First-principles data

crystal & symmetry & system & functional & remark & result \\
\hline
Mg14CdZnO16 & P4/mmm & neutral Cd vacancy, Cd-rich & r²SCAN & - & unrelaxed formation energy 4.40 eV \\
Zn$_{2}$BaSi$_{2}$ & I4/mmm, #139 & - & r²SCAN & metallic, and in good metals electrons carry most of the heat & electronic thermal conductivity by Wiedemann Franz at 300 K 31 W/(m K); bulk over shear modulus 1.35; longitudinal sound speed 5.05 km/s; transverse sound speed 3.08 km/s; mean sound speed 3.40 km/s; Debye temperature 371 K; minimum lattice thermal conductivity 0.83 W/(m K) \\
In$_{3}$Rh$_{2}$Sc$_{3}$ & P$\bar{6}$2m, #189 & - & GGA-PBEsol & - & volume 19.2 Å³ per atom \\
InSb(100)/tetragonal BaTiO$_{3}$(100) heterointerface, coincidence cell 2 & - & - & r2SCAN+rVV10 with HSE06 band edges & - & valence offset (film less substrate) 3.46 eV; conduction offset (film less substrate) 0.269 eV \\
Nb$_{6}$C$_{5}$(021)/RbF(100) & - & - & r2SCAN+rVV10 & - & shortest distance across 2.10 Å; interface dipole 2.60 eV \\
Pd$_{8}$Mg & I4/mmm, #139 & (100) surface, 8.2 Å thick layer & r2SCAN+SOC & - & surface energy 1.83 J/m² \\
ScIr3Si7 & R-3c & - & r2SCAN+SOC & The undoped crystal's own electrons and holes change the coefficient by 10 μV/K or more up to 10²⁰ per cm³ at 300 K, up to 10²⁰ at 600 K and up to 10²⁰ at 900 K, and the second set's often at heavier doping and lower temperature too. Those values, of which some even have their sign reversed, hang on the overlap, and on giving electrons and holes the same relaxation time. HSE06 gives these bands no gap & undoped conductivity over relaxation time (300 K) 12 ×10¹⁸ per Ω m s; undoped conductivity over relaxation time (600 K) 13 ×10¹⁸ per Ω m s; undoped conductivity over relaxation time (900 K) 16 ×10¹⁸ per Ω m s \\
Nb$_{5}$VN$_{6}$ & P$\bar{6}$2m, #189 & - & GGA-PBEsol & - & lowest optical phonon at the zone centre (negative if imaginary) 186.3 cm⁻¹; resistivity from phonons at 300 K (in the basal plane) 21.67 μΩ cm; resistivity from phonons at 300 K (along c) 15.18 μΩ cm; electron-phonon coupling constant λ 0.181; electrons' mean free path at 300 K 12.61 nm \\
ZrSrN$_{2}$ & P4/nmm, #129 & - & r²SCAN & - & lowest optical phonon at the zone centre (negative if imaginary) 81.44 cm⁻¹; mean lattice thermal conductivity at 300 K 5.281 W/(m K); lattice thermal conductivity across the c axis at 300 K 5.714 W/(m K); lattice thermal conductivity along the c axis at 300 K 4.417 W/(m K); mean lattice thermal conductivity at 300 K with a single isotope of each element 5.306 W/(m K) \\
glassy Se-Ge-Sb (22 at.% Ge and 22 at.% Sb, balance Se) & - & - & r2SCAN+rVV10 & a learned potential made the glass & density 4.88 g/cm³ \\
MoNb$_{15}$O$_{41}$ & C2, #5 & (10$\bar{1}$) surface, O-terminated, with Nb (out of NbO$_{2}$), O, O (out of NbO), Nb (out of NbO), O, O (out of NbO), O, Nb (out of NbO), O, 2 O (out of NbO$_{2}$) and Nb beneath & r²SCAN & - & surface energy 0.76 J/m² \\
AgAlSi2O6 & C2/c & Si 2p3/2 core level & HSE & - & binding energy from the valence band top 99.96 eV \\
scheelite-type scandium vanadate & - & O-site Cl & r2SCAN with HSE06 band edges & further charges may be stable & transition level above valence band (+1/0) 2.73 eV; transition level below conduction band (+1/0) 1.25 eV \\
MgLaCsBr$_{6}$ & P$\bar{3}$1c, #163 & - & HSE & - & calculated band gap 5.54 eV \\
Ag$_{2}$MgSiS$_{4}$ & I$\bar{4}$2m, #121 & at a pressure of 1 GPa & r²SCAN & - & lattice constant a 5.440 Å; lattice constant c 11.55 Å; density 3.851 g/cm³; mean distance to the nearest neighbour 2.274 Å; shortest distance from S to its first shell of neighbours 2.133 Å; longest distance from S to its first shell of neighbours 2.133 Å \\
GdCeO$_{2}$S & P3m1, #156 & - & r²SCAN & - & site moments (Ce) -0.90 μB; site moments (Gd) 6.86 μB \\
Ga$_{5}$As$_{3}$S$_{3}$ & Pmm2, #25 & S on the Ga site, Wyckoff site 2h, x = 0.5, y = 0.17, z = 0.5 & DD-RSH-CAM & further charges may be stable & transition level above valence band (+1/0) 0.74 eV; transition level below conduction band (+1/0) 1.24 eV; transition level above valence band (0/-1) 0.82 eV; transition level below conduction band (0/-1) 1.16 eV; transition level above valence band (-1/-3) 1.85 eV; transition level below conduction band (-1/-3) 0.13 eV \\
Ru$_{4}$Ba$_{3}$O$_{12}$ & Im$\bar{3}$m, #229 & - & r²SCAN & - & formation energy -1.76 eV per atom \\
Mo(110)/monolayer Bi$_{2}$Se$_{3}$ junction & - & - & r2SCAN+rVV10 & the sheet didn't stay whole & unrelaxed work of separation 4.86 J/m²; spacing 2.04 Å; work function of the contact 4.66 eV; change of vacuum level on adding the sheet 0.421 eV \\
Sn$_{5}$Co$_{2}$La$_{4}$ & C2/m, #12 & (10$\bar{1}$) surface, Sn-terminated, with La beneath & r²SCAN & - & work function 3.05 eV \\
InPtMg & P$\bar{6}$2m, #189 & - & r²SCAN & - & nearest neighbours (Pt–In) 2.72 Å; nearest neighbours (Mg–Pt) 2.91 Å \\
SrMg$_{2}$P$_{2}$O$_{8}$ & P$\bar{3}$, #147 & - & r²SCAN & - & bulk over shear modulus 2.81; longitudinal sound speed 6.42 km/s; transverse sound speed 3.16 km/s; mean sound speed 3.54 km/s; Debye temperature 434 K; minimum lattice thermal conductivity 1.2 W/(m K) \\
C$_{4}$H$_{7}$K$_{3}$O$_{12}$P$_{2}$ & P$\bar{1}$, #2 & - & r2SCAN+rVV10 & - & mean Bader charge (K) 0.89 e; mean Bader charge (H) 0.33 e; mean Bader charge (C) 1.11 e; mean Bader charge (P) 3.85 e; mean Bader charge (O) -1.42 e \\
calcite-type gallium borate & - & - & DD-r2SCANH with spin-orbit coupling & - & calculated band gap 7.92 eV \\
Tl$_{2}$SbSe$_{3}$ & C2/m, #12 & - & r2SCAN+rVV10 & - & absorption of a small sphere in water (400 to 700 nm) 7.8 μm²/μm³; absorption of a small sphere in water (700 to 1350 nm) 3.1 μm²/μm³ \\
Ir$_{2}$CuO$_{6}$ & P321, #150 & - & r2SCAN+U & - & plasma frequency 1.58 eV; rms Fermi velocity 1.28 ×10⁵ m/s; resistivity times mean free path 28.7 ×10⁻¹⁶ Ω m²; lowest plasma frequency 1.27 eV; highest plasma frequency 2.06 eV; resistivity times mean free path along best axis 17.5 ×10⁻¹⁶ Ω m² \\
LiErP$_{4}$O$_{12}$ (lithium erbium tetraphosphate) & C2/c, #15 & at a temperature of 300 K & r²SCAN & - & lattice thermal conductivity within one 100 nm grain (a) 2.1 W/(m K); lattice thermal conductivity within one 100 nm grain (b) 2.0 W/(m K); lattice thermal conductivity within one 100 nm grain (c) 1.8 W/(m K) \\
amorphous Hf$_{0.9}$B$_{0.1}$O$_{1.95}$ deposited on Si & - & - & r2SCAN with hybrid band edges & a learned potential made the glass; this method failed its lab check & electron barrier 1.274 eV; hole barrier 3.879 eV \\
AgBaP$_{3}$O$_{9}$ & P2$_{1}$2$_{1}$2$_{1}$, #19 & (001) surface, O-terminated, with O and BaO beneath & r²SCAN & - & tensile surface stress averaged over directions 0.5 N/m \\
GaSc$_{2}$ & P6$_{3}$/mmc, #194 & - & r²SCAN & - & shear modulus 46.0 GPa; Young's modulus 115 GPa; Poisson ratio 0.25; density 4.34 g/cm³; hydrostatic bulk modulus 77.0 GPa; universal anisotropy index 0.51 \\
P21/m V2O5(001) on R-3 MgPSe3(0001) & - & - & r2SCAN+rVV10 with HSE06 band edges & - & valence offset (film less substrate) -2.17 eV; conduction offset (film less substrate) -2.34 eV \\
crystalline Nb3TiC4 on amorphous HfO2 & - & - & r²SCAN & a learned potential made the glass & work function of the parted electrode 3.550 eV; unrelaxed work of separation 1.654 J/m² \\